[PET-MAD-S 1.6 (machine-learned potential)] triclinic Ba2SeS3 (space group P1): conventional cell volume = 184.6 Å³, number of formula units Z = 1, volume per atom = 30.77 Å³
[r2SCAN meta-GGA] LuRu2 (space group Fd-3m): conventional cell volume = 408.2 Å³, number of formula units Z = 8
[r2SCAN meta-GGA] tetragonal CaFe2Ge2 (space group I4/mmm): conventional cell volume = 170.3 Å³, number of atoms in the cell = 10, volume per atom = 17.03 Å³
[r2SCAN meta-GGA] trigonal SrGeCO (space group P3m1): conventional cell volume (4 atoms) = 76.56 Å³
[r2SCAN meta-GGA] hexagonal Y8FeIn3 (space group P63mc): conventional cell volume (24 atoms) = 666.5 Å³
[SOGGA11] orthorhombic Cd4S3Se (space group Pmmm): conventional cell volume = 168.0 Å³, number of formula units Z = 1
[r2SCAN+D3(BJ)-ATM] VRh2Ga (space group I4/mmm): conventional cell volume = 107.9 Å³, number of atoms in the cell = 8
[DFT (PBEsol)] cubic TiNbRu2 (space group Fm-3m): conventional cell volume (Z = 4) = 237.3 Å³